First-principles data

[r2SCAN] NbYCa2O6 (space group Pc, no. 7): energy above the convex hull = 21 meV atom⁻¹, atomisation energy per atom = 6.56 eV atom⁻¹, ρ = 4.56 g/cm3
[r2SCAN+rVV10] C6H8N2O3 (space group P-1, no. 2): energy above the convex hull = 221 meV atom⁻¹, atomisation energy per atom = 4.75 eV atom⁻¹, ρ = 1.52 g/cm3
[r2SCAN+U] Fr4NpO5 (space group I4): energy above the convex hull = 0.0 meV atom⁻¹, ρ = 7.80 g/cm3
[r2SCAN+rVV10] C8H17NSSi (space group P-1, no. 2): energy above the convex hull = 181 meV atom⁻¹, atomisation energy per atom = 4.20 eV atom⁻¹, ρ = 1.16 g/cm3